First-principles data

r²SCAN+rVV10 run on PbInClF2 (P21/m) finished: E_hull = 102 meV per atom, cohesive energy per atom = 3.68 eV/atom, density ρ = 5.72 g/cm^3, DFT+SOC formation energy = -1.839 eV/atom
r2SCAN run on Ca1 Ra1 Si1 (#129) finished: E_hull = 0.0 meV per atom, cohesive energy per atom = 3.20 eV/atom, density ρ = 4.60 g/cm^3, DFT+SOC formation energy = -0.465 eV/atom
r²SCAN+rVV10 run on C6H11NO2 (#2) finished: E_hull = 87 meV per atom, cohesive energy per atom = 4.50 eV/atom, density ρ = 1.43 g/cm^3
r2SCAN run on lanthanum niobate (#88) finished: E_hull = 0.0 meV per atom, cohesive energy per atom = 7.05 eV/atom, density ρ = 5.78 g/cm^3; vs expt.: LaNbO4 (monoclinic, C2/c): density = 5.906 g/cm³ (powder, X-ray density, XRD unit cell)